First-principles data

Formula; Space group; Functional; Remark; Mixing energy relative to Cd2ZnS2Te and Cd2ZnSe2Te in the I-4m2 structure [meV atom⁻¹]
Cd4S3SeTe2Zn2; C2; LDA; doubtful: it includes the strain energy of another functional's geometry; 1.581